ICl in P21/c by B3LYP (remark: it relaxed far from the starting structure) => unit-cell volume (16 atoms) 1887 Å³
Mg8S7Se in P3m1 by DFT-PBE => unit cell volume 376.2 Å³, number of formula units Z 1
Ca8Ti8Te7SeO48 in P312 by r2SCANh => conventional cell volume 909.4 Å³, number of formula units Z 1
Fe3ZrN4 in Pm-3m by DFT-r2SCAN => unit cell volume (8 atoms) 82.40 Å³
B4NP2As in P3m1 by PET-MAD-S 1.6 (machine-learned potential) => cell volume V (Z = 1) 86.43 Å³
MgCu4As2 in P4_2/mnm by DFT-r2SCAN => cell volume 207.2 Å³, number of atoms in the cell 14
Mn3FePdNi5 in Pmm2 by SevenNet-l3i5 (machine-learned potential) (remark: doubtful: it relaxed to a cell whose proportions differ from the given one's by over 8%) => volume of the conventional unit cell (Z = 1) 118.2 Å³, volume per atom 11.82 Å³
LiGaSiO4 in C2/m by DFT-r2SCAN => unit cell volume (28 atoms) 263.3 Å³
NaAcS2 in I4_1/amd by DFT-HSE06 => cell volume (Z = 4) 446.1 Å³
Sc2PtCuAl4 in Amm2 by DFT-PBEsol => volume of the conventional unit cell (16 atoms) 264.7 Å³
In6AlGaAs2Sb6 in Cm by PET-MAD-S 1.6 (machine-learned potential) => unit cell volume (32 atoms) 1019 Å³
Sr2CuAlO4 in P4/mmm by DFT-r2SCAN => cell volume (Z = 1) 109.0 Å³, volume per atom 13.62 Å³
Ru4PdAl5 in P4/mmm by DFT-r2SCAN => conventional cell volume (10 atoms) 134.3 Å³
Ta5P6 in P6_3/mcm by DFT-PBEsol => volume of the unit cell 359.8 Å³, number of formula units Z 2
Sr3PbO5 in P-43m by DFT-r2SCAN => unit cell volume (Z = 1) 168.7 Å³
Cd2Pb3O8 in C2/m by DFT-r2SCAN => unit cell volume 394.8 Å³, number of atoms in the cell 26, volume per atom 15.19 Å³